Crystal & Symmetry & Method & Remark & net magnetic moment per f.u. [μB] \\
\hline
FeGeAl & I4mm & GGA-PBEsol & other calculations of this phase find no net moment & 0.99 \\
TaBr3 & Pm-3m & r2SCAN+rVV10 & - & 0.00 \\
Mg$_{15}$Hf$_{48}$MnN$_{16}$ & Fmm2 & r²SCAN & the magnetic order is undecided & 0.00 \\
Cs$_{2}$Zn$_{2}$AsP & P-6m2 & r2SCAN+rVV10 & - & 0.00 \\
PrHg$_{6}$ & P4/mmm & r²SCAN & 4f moments left out & 0.00 \\
KLi$_{3}$S$_{2}$ & P4/nmm & r2SCAN+rVV10 & - & 0.00 \\
kesterite Cu$_{2}$MgSnSe$_{4}$ & - & r²SCAN & - & 0.00 \\
CsGaSe$_{2}$ & C2/c & HSE & - & 0.00 \\
Pd$_{3}$Pt$_{2}$Sb$_{2}$ & Ibam & r²SCAN & - & 0.00 \\
BaInNb$_{2}$N$_{5}$ & P2$_{1}$ & r²SCAN & - & 0.00 \\
orthorhombic MnCoSi & Pnma & GGA-PBEsol & - & 3.22 \\
Ba$_{6}$PdTi$_{2}$O$_{11}$ & Immm & r²SCAN & - & 0.00 \\
Ca$_{2}$NCl & R-3m & r2SCAN+rVV10 & - & 0.00 \\
Li2FeP2Se6 & P312 & GGA-PBE & another spin order may be lower & 3.99 \\
GdSi & Pnma & HSE & - & 7.49 \\
MgCrC$_{2}$O$_{6}$ & C2/m & r2SCAN+U+rVV10 & the magnetic order is undecided & 0.00 \\
spinel CdCr$_{2}$Se$_{4}$ & - & LDA & - & 6.00 \\
GaAlS$_{2}$ & C2/c & r2SCAN+rVV10 & - & 0.00 \\
V$_{8}$Si$_{3}$Te$_{7}$ & Amm2 & GGA-PBEsol & - & 0.00 \\
MnP-type CoP & - & LAK & - & 0.35 \\
LiMnSb & R-3m & r²SCAN & - & 0.00 \\
GeSe$_{3}$ & P-1 & r2SCAN+rVV10 & - & 0.00 \\
Cs$_{2}$TiS$_{4}$ & C222$_{1}$ & r2SCAN+rVV10 & - & 0.00 \\
CaCoGa$_{2}$Al$_{4}$ & P4/mmm & r²SCAN & - & 0.00 \\